crystal & space group & functional & result \\
\hline
WSSe & C2/m & r²SCAN+rVV10 & unit cell volume 231.7 Å³; number of atoms in the cell 12; volume per atom 19.31 Å³ \\
AgNbO3 & R-3c & r²SCAN & conventional cell volume (hexagonal axes, Z = 6) 363.6 Å³ \\